Simulation summary

## PaFeH6 (R-3m)
HSE06 results
magnitude of the largest Pa magnetic moment within atomic spheres: 0.81 μ_B

## CuZn$_{2}$WO$_{6}$ (P1)
HSE06 results
magnitude of the largest Cu magnetic moment within atomic spheres: 0.75 μ_B

## In$_{2}$Nb$_{6}$VCl$_{18}$ (R$\bar{3}$)
HSE06 results
magnitude of the largest V magnetic moment within atomic spheres: 2.56 μ_B

## Ni$_{6}$SnS$_{2}$ (I4mm)
HSE06 results
magnitude of the largest Ni magnetic moment within atomic spheres: 0.97 μ_B